compound & space group & functional & result \\
\hline
YZr5O12 & P1 & DFT (r2SCAN) & unit cell volume (18 atoms) 212.2 Å³ \\
Ga5P4As & Cm & DFT-PBE & unit cell volume 428.1 Å³; number of formula units Z 2 \\
KIrS2 & P-3m1 & hybrid DFT (HSE06) & unit cell volume (4 atoms) 80.91 Å³ \\
Au2AgSn4 & R-3m & DFT-PBEsol & unit cell volume (hexagonal axes, 21 atoms) 493.4 Å³; volume per atom 23.49 Å³ \\
Co3Sn2 & R-3m & PET-OMat-S (machine-learned potential) & unit cell volume (hexagonal axes) 464.2 Å³; number of atoms in the cell 30; volume per atom 15.47 Å³ \\
Zn4SSe2Te & R3m & DFT-PBEsol & unit cell volume (hexagonal axes, 24 atoms) 449.3 Å³ \\
Mg2ZnSnSe4 & Pmm2 & MACE-MPA-0 (machine-learned potential) & unit cell volume 182.4 Å³; number of formula units Z 1 \\
Dy2O2(SO4) & C2/c & DFT (r2SCAN) & unit cell volume (Z = 4) 420.1 Å³ \\
MnSn2O6 & P42/mnm & r2SCAN+U & unit cell volume (Z = 2) 200.5 Å³ \\
half-Heusler MgCuSn & - & DFT (LDA) & unit cell volume 224.0 Å³; number of atoms in the cell 12 \\
CaFeB2 & Pnma & DFT (r2SCAN) & unit cell volume (16 atoms) 194.2 Å³ \\
NpMn2Si2 & I4/mmm & DFT-PBEsol & unit cell volume (Z = 2) 148.2 Å³ \\
ScAuSn & P-62m & DFT (r2SCAN) & unit cell volume 190.0 Å³; number of atoms in the cell 9 \\
RbSCN & R3m & r2SCAN+rVV10 & unit cell volume (hexagonal axes, Z = 3) 282.5 Å³; volume per atom 23.54 Å³ \\
Hg3Zn2S2Te3 & Imm2 & Stillinger-Weber (force field) & unit cell volume 550.1 Å³; number of formula units Z 2 \\
ScPdAuZn & F-43m & hybrid DFT (HSE06) & unit cell volume 268.3 Å³; number of formula units Z 4; volume per atom 16.77 Å³ \\
rock-salt RbBr & Fm-3m & DFT (r2SCAN) & unit cell volume (Z = 4) 332.3 Å³ \\
RuAl & R-3m & DFT-PBE & unit cell volume (hexagonal axes, 6 atoms) 81.26 Å³; volume per atom 13.54 Å³ \\
CaNiNpO6 & C2/c & r2SCAN+U & unit cell volume (Z = 4) 473.8 Å³ \\
Cu2InGaO4 & R-3m & DFT-PBEsol & unit cell volume (hexagonal axes) 295.2 Å³; number of formula units Z 3 \\
Ti2CrGe6 & C222 & DFT (r2SCAN) & unit cell volume (18 atoms) 279.4 Å³ \\
Mo5Pd & P4/mmm & DFT-PBEsol & unit cell volume 91.65 Å³; number of atoms in the cell 6 \\
Hf2CN & R-3m & DFT-PBE & unit cell volume (hexagonal axes, 12 atoms) 146.1 Å³ \\
TlSrO2Br & P21/m & r2SCAN+rVV10 & unit cell volume 242.7 Å³; number of formula units Z 2; volume per atom 24.27 Å³ \\